Simulation summary

compound, space group, functional, result
Al4Pd2Y3, C2/m, DFT (r2SCAN), unit cell volume 373.5 Å³; number of formula units Z 2
Hg6S2SeTe3, C2/m, PET-OMat-S (machine-learned potential), unit cell volume (24 atoms) 620.8 Å³
Zr3HfO8, P-1, DFT (r2SCAN), unit cell volume 281.8 Å³; number of formula units Z 2
BiCaO2Cl, P2_1/m, r2SCAN+D3(BJ), unit cell volume 194.1 Å³; number of atoms in the cell 10
Dy2Ge2O7, Fd-3m, DFT (r2SCAN), unit cell volume 976.8 Å³; number of formula units Z 8
Sc2Se3, Pnma, DFT (r2SCAN), unit cell volume 424.9 Å³; number of formula units Z 4
ReWS2Te2, P3m1, PBE+D3(BJ), unit cell volume 120.9 Å³; number of formula units Z 1
CrTa4NbB6, P2/m, HISS, unit cell volume (Z = 1) 136.3 Å³
Ir3Ti3Ge2Si, P-62m, DFT (r2SCAN), unit cell volume (9 atoms) 134.3 Å³; volume per atom 14.92 Å³
Zn2Sr, P6/mmm, BEEF-vdW, unit cell volume 79.22 Å³; number of formula units Z 1
Sc2CAs, P6_3/mmc, DFT (PBEsol), unit cell volume (8 atoms) 126.5 Å³; volume per atom 15.81 Å³
MoNbTa, Imma, DFT (PBEsol), unit cell volume 208.6 Å³; number of atoms in the cell 12